DFT results

rhombohedral PbSn(BO3)2 in R-3 / r²SCAN+rVV10 / volume per atom: 12 Å³ per atom